First-principles data

Formula; Functional; Remark; Valence band offset (Ga2AsP relative to ZnSnP2) [eV]; Conduction band offset (Ga2AsP relative to ZnSnP2) [eV]
P-4m2 Ga2AsP(100) [zincblende (110)] on I-42d ZnSnP2(110); HSE06; not checked against measurements; 0.14; 0.18